MgMn4GaC2 (space group P-6m2, no. 187) by r2SCAN meta-GGA => heat of formation -0.09 eV/atom
Sr3O2 (space group Pmmn, no. 59) by r2SCAN meta-GGA => heat of formation -2.33 eV/atom
CuAmW2O8 (space group P-1, no. 2) by r2SCAN meta-GGA => heat of formation -2.34 eV/atom
CaAu2F8 (space group I422, no. 97) by r2SCAN meta-GGA => heat of formation -2.06 eV/atom
LaTaNbRu3 (space group I4/mmm, no. 139) by HSE06 hybrid DFT => heat of formation -0.44 eV/atom
IrRh3 (space group Pm-3m, no. 221) by DFT (PBEsol) => heat of formation 0.00 eV/atom
Mn2Ge (space group P63/mmc, no. 194) by r2SCAN meta-GGA => heat of formation -0.15 eV/atom
RbInTe2 (space group I4/mcm) by HSE06 hybrid DFT => heat of formation -0.84 eV/atom
YFeIrO6 (space group P-31c) by r²SCAN+U => heat of formation -1.79 eV/atom
LaTi2Al20 (space group Fd-3m, no. 227) by PBE0 => heat of formation -0.30 eV/atom
TcClF3 (space group Cmmm) by r²SCAN+rVV10 => heat of formation -1.96 eV/atom
Na17Al5O16 (space group Cm, no. 8) by r2SCAN meta-GGA => heat of formation -2.17 eV/atom
SrAg2Sn3 (space group P6/mmm, no. 191) by MS0 => heat of formation -0.31 eV/atom
C11H18O4 (space group P21, no. 4) by r²SCAN+rVV10 => heat of formation -0.33 eV/atom
K2Sb(SO4)F3 (space group P212121, no. 19) by r2SCAN meta-GGA => heat of formation -2.23 eV/atom
La2VN3 (space group C2/c) by r2SCAN meta-GGA => heat of formation -1.51 eV/atom